{"formula": "SnMoS4", "sg": "Cm, monoclinic", "case": "+4.5% biaxial strain in the (100) plane, other dimensions held", "xc": "rVV10", "remark": "without LO-TO splitting", "top zone-centre optical mode [cm^-1]": 349}
{"formula": "stannite-type Cu2ZnGeSe4", "case": "-1% biaxial strain in the (001) plane", "xc": "DFT-r2SCAN", "remark": "without LO-TO splitting", "top zone-centre optical mode [cm^-1]": 268}
{"formula": "orthorhombic perovskite YbGaO3", "xc": "MACE-MPA-0 (machine-learned potential)", "remark": "without LO-TO splitting", "top zone-centre optical mode [cm^-1]": 624}
{"formula": "Sc2AuZnSi2", "sg": "P-6m2, hexagonal", "case": "on the lattice of La2AuZnSi2", "xc": "SevenNet-0 (machine-learned potential)", "remark": "without LO-TO splitting", "top zone-centre optical mode [cm^-1]": 309}
{"formula": "Sn3Ge11", "sg": "R3m, rhombohedral", "xc": "PET-OMAD-S (machine-learned potential)", "remark": "without LO-TO splitting", "top zone-centre optical mode [cm^-1]": 271}
{"formula": "Ag2AuTlTiSe4", "sg": "P-42m", "case": "on the lattice of Ag2AuTlTiS4", "xc": "DFT-PBEsol", "remark": "without LO-TO splitting", "top zone-centre optical mode [cm^-1]": 331}
{"formula": "wolframite-type GaTaO4", "case": "-1.2% biaxial strain in the (001) plane", "xc": "DFT-r2SCAN", "remark": "without LO-TO splitting", "top zone-centre optical mode [cm^-1]": 858}
{"formula": "weberite-type Y3TaO7", "sg": "C2221, orthorhombic", "xc": "DFT-r2SCAN", "remark": "without LO-TO splitting", "top zone-centre optical mode [cm^-1]": 893}